First-principles data

Fm-3m NaCl(100) on P63/mmc CuAlO2(10-10) / r2SCAN+rVV10 / work of separation: 0.288 J/m² / shortest distance across: 2.71 Å / interface dipole: -0.677 eV